{"compound": "Ba2RhGa", "space_group": "R3m, rhombohedral", "method": "r2SCAN+rVV10", "electrons per atom (filled shells, Ba 5p)": 6.0, "band centre from the Fermi level (filled shells, Ba 5p) [eV]": -14.13, "electrons per atom (filled shells, Rh 4d)": 8.7, "band centre from the Fermi level (filled shells, Rh 4d) [eV]": -2.19, "electrons per atom (filled shells, Ga 4s)": 1.5, "band centre from the Fermi level (filled shells, Ga 4s) [eV]": -6.41}